First-principles data

Within DFT (r2SCAN), CoFe2O2F4 (P42/mnm) (remark: the magnetic order is undecided) is found to have a net moment of 0.0 μB/atom.
SrNiF4 (Cmc21) was studied in DFT (r2SCAN), where its net moment equals 0.0 μB/atom.
Within hybrid DFT (HSE06), sodium azide (NaN3) (#71) is found to have a net moment of 0.0 μB/atom.
Ba2InO3Br (#129) was studied in r²SCAN+rVV10, where its net moment equals 0.0 μB/atom.
Within DFT (r2SCAN), Zn3In2S6 (#156) is found to have a net moment of 0.0 μB/atom.
Lu2Os3Be (P63/mmc) was studied in DFT (r2SCAN), where its net moment equals 0.0 μB/atom.
CuFeO(AsO4) (#15) was studied in DFT (r2SCAN), where its net moment equals 0.0 μB/atom.
Within DFT-PBE, NaVWO6 (#146) is found to have a net moment of 0.0 μB/atom.